{"formula": "Sr3GeO5", "sg": "P4/ncc", "case": "at 600 K", "xc": "r2SCAN", "lattice contribution to the thermal conductivity parallel to a [W/m-K]": 1.5, "phonon thermal conductivity along b [W/m-K]": 1.5, "κ_ph ∥ c [W/m-K]": 1.4}
{"formula": "WMo3Te2Se6", "sg": "P3m1", "case": "at 600 K", "xc": "r²SCAN+rVV10", "lattice contribution to the thermal conductivity [W/m-K]": 13, "lattice contribution to thermal conductivity in the isotopically pure limit [W/m-K]": 14, "lattice thermal conductivity including grain-boundary scattering (100 nm grains) [W/m-K]": 8.0, "phononic thermal diffusivity [mm²/s]": 7.2, "constant-volume heat capacity [MJ/(m³ K)]": 1.86, "specific-heat-weighted anharmonic phonon linewidth in percent of frequency": 0.73}
{"formula": "Mg3TeO6", "sg": "R3", "case": "at 600 K", "xc": "r2SCAN", "lattice contribution to the thermal conductivity [W/m-K]": 5.3, "lattice contribution to thermal conductivity in the isotopically pure limit [W/m-K]": 5.3, "lattice thermal conductivity including grain-boundary scattering (100 nm grains) [W/m-K]": 4.0, "phononic thermal diffusivity [mm²/s]": 1.5, "constant-volume heat capacity [MJ/(m³ K)]": 3.57, "specific-heat-weighted anharmonic phonon linewidth in percent of frequency": 2.6}
{"formula": "tetragonal Ti2Tb2O5S2", "sg": "I4/mmm", "case": "absolute temperature 300 K", "xc": "r2SCAN", "lattice contribution to the thermal conductivity parallel to a [W/m-K]": 8.5, "phonon thermal conductivity along b [W/m-K]": 8.5, "κ_ph ∥ c [W/m-K]": 3.7}